Computed values

SrCuF6 (space group R-3m) by r2SCAN -> energy above hull 0.0 meV/atom, cohesive energy 3.80 eV/atom, states at Fermi level 0.32 per eV per atom, unenhanced Sommerfeld coefficient 6.00 mJ/(mol K²), density 4.49 g/cm³
Ga3Ta2Hf3 (space group P63/mcm) by r2SCAN -> energy above hull 0.0 meV/atom, cohesive energy 5.95 eV/atom, states at Fermi level 0.35 per eV per atom, unenhanced Sommerfeld coefficient 6.56 mJ/(mol K²), density 12.58 g/cm³, formation energy with spin-orbit coupling -0.508 eV/atom
Al16Co7Sc6 (space group Fm-3m) by r2SCAN -> energy above hull 0.0 meV/atom, cohesive energy 4.50 eV/atom, states at Fermi level 0.37 per eV per atom, unenhanced Sommerfeld coefficient 25.5 mJ/(mol K²), density 4.30 g/cm³
Au4Ca3P2 (space group C2/m) by r2SCAN -> energy above hull 15 meV/atom, cohesive energy 3.88 eV/atom, states at Fermi level 0.17 per eV per atom, unenhanced Sommerfeld coefficient 3.60 mJ/(mol K²), density 8.37 g/cm³, formation energy with spin-orbit coupling -0.926 eV/atom
BaZnPb (space group P63/mmc) by r2SCAN -> energy above hull 19 meV/atom, cohesive energy 2.66 eV/atom, states at Fermi level 0.13 per eV per atom, unenhanced Sommerfeld coefficient 0.96 mJ/(mol K²), density 6.87 g/cm³, formation energy with spin-orbit coupling -0.572 eV/atom
HfCuSi (space group I4/mmm) by r2SCAN -> energy above hull 0.0 meV/atom, cohesive energy 5.62 eV/atom, states at Fermi level 0.28 per eV per atom, unenhanced Sommerfeld coefficient 1.98 mJ/(mol K²), density 9.89 g/cm³, formation energy with spin-orbit coupling -0.640 eV/atom
La6CP2Se3 (space group C2/m) by r²SCAN+rVV10 -> energy above hull 28 meV/atom, cohesive energy 5.85 eV/atom, states at Fermi level 0.35 per eV per atom, unenhanced Sommerfeld coefficient 10.0 mJ/(mol K²), density 5.90 g/cm³
In2Zn2Ti3 (space group Cmmm) by r2SCAN -> energy above hull 24 meV/atom, cohesive energy 3.37 eV/atom, states at Fermi level 0.47 per eV per atom, unenhanced Sommerfeld coefficient 7.77 mJ/(mol K²), density 6.89 g/cm³